With r2SCAN+rVV10, we obtain for PrInTe2 (R-3m) a shear modulus of 20 GPa and a Young's modulus of 50 GPa.
With r2SCAN+rVV10, we obtain for SrCaSb (I4/mmm) (at 8 GPa) a V/N of 29 A^3/atom.
Calculations on K4NaNBr2 (R-3m) with TASK yield a computed electronic band gap of 0.5 eV.
Calculations on SnMg3SrN4 (Cm) with HSE12 yield a computed electronic band gap of 2.4 eV.
Calculations on a vacant F site (Va(F)) in AsSF (P21/m) (in the growth environment that most promotes this defect) with r2SCAN+rVV10 with HSE06 band edges (remark: further charges may be stable) yield a ΔE_f(q = +1) with the Fermi energy at the VBM of -0.38 eV, a ΔE_f(q = 0) with the Fermi energy at the VBM of 0.85 eV and a ΔE_f(q = -1) with the Fermi energy at the VBM of 3.15 eV.
Calculations on Al3Cu (P42/n) with DFT (r2SCAN) yield a ratio of absorption cross-section to particle volume for a small sphere suspended in water at wavelengths of 400 to 700 nm of 5.3 μm²/μm³ and a ratio of absorption cross-section to particle volume for a small sphere suspended in water at wavelengths of 700 to 1350 nm of 1.8 μm²/μm³.
With r2SCAN shifted to the HSE06 gap, we obtain for ZnCdS2 (P-4m2) a static refractive index n(0) of 2.30, an ε_∞ of 5.27, an index of refraction at 589 nm of 2.43, a birefringence Δn at long wavelengths of 0.019, a birefringence at 589 nm of 0.014 and a direct optical absorption onset E_onset at 1 μm⁻¹ of 2.58 eV.
With DFT (r2SCAN), we obtain for GaZn4Au5 (P4/mmm) a width of the hyperbolic frequency range of 0.00 eV and an average interband ε₂ between 800 and 2500 nm of 31.